{"formula": "LaPt", "source": "experimental", "Sommerfeld coefficient [mJ/(mol K²)]": 6}
{"formula": "CeRu2Si2 (fct, low temperature)", "source": "experimental", "Sommerfeld coefficient [mJ/(mol K²)]": 330}
{"formula": "YNi5 (polycrystal, Haucke compound)", "source": "experimental", "Sommerfeld coefficient [mJ/(mol K²)]": 36}
{"formula": "Os (low temperature)", "source": "experimental", "Sommerfeld coefficient [mJ/(mol K²)]": 2.5}
{"formula": "KOs2O6 (Fd-3m, β-pyrochlore, approximate)", "source": "experimental", "Sommerfeld coefficient [mJ/(mol K²)]": 71}
{"formula": "HfMoNbTiZr (Im-3m, bcc)", "source": "experimental", "Sommerfeld coefficient [mJ/(mol K²)]": 29}
{"formula": "C48Rb", "source": "experimental", "Sommerfeld coefficient [mJ/(mol K²)]": 7}
{"formula": "Yb2Ni12P7 (P-6, Zr2Fe12P7 type, heavy-fermion compound)", "source": "experimental", "Sommerfeld coefficient [mJ/(mol K²)]": 399}
{"formula": "URu4B4", "source": "experimental", "Sommerfeld coefficient [mJ/(mol K²)]": 170}
{"formula": "Mo", "source": "experimental", "Sommerfeld coefficient [mJ/(mol K²)]": 2}
{"formula": "Ir", "source": "experimental", "Sommerfeld coefficient [mJ/(mol K²)]": 3.1}
{"formula": "CeIrIn5", "source": "experimental", "Sommerfeld coefficient [mJ/(mol K²)]": 700}
{"formula": "CeAl3 (P63/mmc, SnNi3 type, C_M/T extrapolated to 0 K, heavy fermion)", "source": "experimental", "Sommerfeld coefficient [mJ/(mol K²)]": 1400}
{"formula": "UNi2Ga (P63/mmc, ZrPt2Al type, low-temperature C/T, lowest T or extrapolated to 0 K)", "source": "experimental", "Sommerfeld coefficient [mJ/(mol K²)]": 62}
{"formula": "ZrN (Fm-3m, B1)", "source": "experimental", "Sommerfeld coefficient [mJ/(mol K²)]": 2.7}
{"formula": "Mo (β)", "source": "experimental", "Sommerfeld coefficient [mJ/(mol K²)]": 1.8}
{"formula": "YAl2Si2 (polycrystal, CaAl2Si2 type, sample contains up to 5% Al impurity)", "source": "experimental", "Sommerfeld coefficient [mJ/(mol K²)]": 5.9}
{"formula": "TaC (nearly stoichiometric, composition closest to 1:1)", "source": "experimental", "Sommerfeld coefficient [mJ/(mol K²)]": 3.2}
{"formula": "La1.875Ba0.125Cu0.98Ni0.02O4 (residual linear term, nonsuperconducting, plateau value with Ni content)", "source": "experimental", "Sommerfeld coefficient [mJ/(mol K²)]": 6.5}
{"formula": "Ba0.6K0.4BiO3 (normal state, above Tc)", "source": "experimental", "Sommerfeld coefficient [mJ/(mol K²)]": 1.5}
{"formula": "YbCo2Zn20 (Fd-3m, CeCr2Al20 type, low-temperature Fermi-liquid C/T, heavy fermion, zero field)", "source": "experimental", "Sommerfeld coefficient [mJ/(mol K²)]": 7900}
{"formula": "Ce0.5Y0.5Pd2Si2 (heavy fermion)", "source": "experimental", "Sommerfeld coefficient [mJ/(mol K²)]": 438}
{"formula": "Ti (α, normal state)", "source": "experimental", "Sommerfeld coefficient [mJ/(mol K²)]": 3.4}
{"formula": "YbCo2Zn20", "source": "experimental", "Sommerfeld coefficient [mJ/(mol K²)]": 8050}